Computed values

1. orthorhombic V2WO8 (Cmm2): DFT-PBEsol unit-cell volume 280.2 Å³, number of formula units Z 2
2. orthorhombic AuGaAsCl (I2_12_12_1): PBE+D3(BJ) unit cell volume 417.9 Å³, number of atoms in the cell 16
3. tetragonal TaCoAl2 (P4/mmm): PET-OMat-S (machine-learned potential) cell volume V (4 atoms) 57.91 Å³
4. tetragonal Sc5Co2Pt (I4/mcm): DFT-r2SCAN volume of the unit cell (32 atoms) 596.2 Å³
5. hexagonal LaNi3Cu2 (P6/mmm): DFT-r2SCAN unit cell volume 86.70 Å³, number of formula units Z 1
6. tetragonal copper dialuminide (I4/mmm): DFT-PBEsol cell volume 85.66 Å³, number of formula units Z 2
7. ReAlSi (I4mm): DFT-r2SCAN unit cell volume (6 atoms) 80.64 Å³
8. rhombohedral Mg4Zn3O7 (R-3m): rigid-ion Morse (force field) unit cell volume (hexagonal axes) 391.5 Å³, number of formula units Z 3
9. orthorhombic Rb2Te2 (Pbam): r2SCAN+rVV10 volume of the conventional unit cell 308.8 Å³, number of formula units Z 2
10. orthorhombic TiMo (Cmmm): EAM (force field) (remark: doubtful: it relaxed to a cell whose proportions differ from the given one's by over 8%) cell volume V (Z = 2) 66.07 Å³
11. trigonal K2ThP2 (P-3m1): r2SCAN+rVV10 volume of the conventional unit cell 147.0 Å³, number of atoms in the cell 5
12. cubic cadmium selenide (Fm-3m): vdW-DF3-opt1 cell volume 181.8 Å³, number of formula units Z 4
13. trigonal SrBePH (P3m1): DFT-PBEsol volume of the conventional unit cell 58.92 Å³, number of atoms in the cell 4, volume per atom 14.73 Å³
14. rock-salt silver bromide (Fm-3m): PBE+D4 volume of the unit cell 189.3 Å³, number of atoms in the cell 8
15. monoclinic InGa2SbAs2 (Cm): DFT-r2SCAN cell volume V (12 atoms) 318.6 Å³, volume per atom 26.55 Å³
16. orthorhombic La2PtSn6 (Cmmm): DFT-r2SCAN volume of the conventional unit cell 495.0 Å³, number of atoms in the cell 18
17. Zr3ScFe2Pd2 (I4mm): DFT-r2SCAN unit cell volume 278.4 Å³, number of formula units Z 2
18. orthorhombic sodium disilicate (Ccc2): DFT-PBEsol cell volume (36 atoms) 498.6 Å³, volume per atom 13.85 Å³
19. orthorhombic Sr5YZn6 (Cmmm): DFT-r2SCAN unit cell volume (Z = 2) 668.9 Å³
20. cubic RbGaH4 (F-43m): vdW-DF-cx unit cell volume 427.9 Å³, number of formula units Z 4, volume per atom 17.83 Å³
21. tetragonal Sr2RuRhSi2 (P-4m2): DFT-PBEsol volume of the conventional unit cell (6 atoms) 134.8 Å³
22. HgRhNiIn (F-43m): rVV10 cell volume 271.6 Å³, number of atoms in the cell 16
23. monoclinic CaLaMnSbO6 (Pc): r2SCAN+U unit cell volume 257.4 Å³, number of atoms in the cell 20
24. SeS3 (P3121): PET-MAD-S 1.6+D3(BJ) (machine-learned potential) cell volume 314.8 Å³, number of formula units Z 3